* SeTi3 [Cmcm, orthorhombic]: r²SCAN isochoric molar heat capacity at 50 K 14.4 J/(mol K), isochoric molar heat capacity at 100 K 49.6 J/(mol K), isochoric molar heat capacity at 200 K 81.6 J/(mol K), isochoric molar heat capacity at 298 K 90.8 J/(mol K), isochoric molar heat capacity at 600 K 97.6 J/(mol K), isochoric molar heat capacity at 1000 K 98.8 J/(mol K)
* Br3Eu3Sb [Pm-3m, cubic]: r2SCAN+rVV10 energy above the convex hull 34 meV/atom, cohesive energy of the solid 4.00 eV per atom, DOS(E_F) 0.06 per eV per atom, bare electronic specific heat coefficient γ 0.91 mJ/(mol K²), mass density 5.54 g/cc, formation energy with SOC -1.930 eV per atom
* Sr2Au4In3Sn [P-4m2]: r²SCAN energy above the convex hull 35 meV/atom, cohesive energy of the solid 3.38 eV per atom, DOS(E_F) 0.39 per eV per atom, bare electronic specific heat coefficient γ 9.3 mJ/(mol K²), mass density 9.43 g/cc, formation energy with SOC -0.614 eV per atom
* CrRu4Ti3 [P4/mmm, tetragonal]: r²SCAN energy above the convex hull 51 meV/atom, cohesive energy of the solid 5.92 eV per atom, DOS(E_F) 0.33 per eV per atom, bare electronic specific heat coefficient γ 6.16 mJ/(mol K²), mass density 8.78 g/cc